{"compound": "MgTe", "space_group": "Fm-3m", "system": "at 0.5 GPa", "method": "DFT-r2SCAN", "direction-averaged lattice contribution to the thermal conductivity at 300 K [W m-1 K-1]": 5.543, "average lattice thermal conductivity of the isotopically pure crystal at 300 K [W m-1 K-1]": 5.644}
{"compound": "zinc-blende mercuric telluride", "system": "+1% biaxial strain in the (110) plane", "method": "DFT-r2SCAN", "remark": "doubtful", "direction-averaged lattice contribution to the thermal conductivity at 300 K [W m-1 K-1]": 1.351, "average lattice thermal conductivity of the isotopically pure crystal at 300 K [W m-1 K-1]": 1.353, "expt.": "HgTe (F-43m): thermal conductivity 2 W/(m K) (298 K, undoped)"}